First-principles data

We ran r²SCAN+rVV10 shifted to the HSE06 gap on K2TiOSe2 (C2/m) and found that its refractive index at 589 nm (along b) is 1.85, its refractive index at 589 nm (at 59° from a) is 2.14 and its refractive index at 589 nm (at 18° from c) is 2.31.

We ran r²SCAN+rVV10 shifted to the HSE06 gap on TlZn2NpBr8 (R-3) and found that its refractive index at 589 nm (across c) is 1.92 and its refractive index at 589 nm (along c) is 1.94.

When C16H14CdN4O2Se2 (P2_1/c) is calculated with r²SCAN+rVV10 shifted to the HSE06 gap, the refractive index at 589 nm (at 31° from c) is 1.65, the refractive index at 589 nm (along b) is 1.81 and the refractive index at 589 nm (at 34° from a) is 2.10.

When La2GeAt2 (R-3m) is calculated with r²SCAN shifted to the HSE06 gap with spin–orbit coupling, the refractive index at 589 nm (across c) is 2.21 and the refractive index at 589 nm (along c) is 2.92.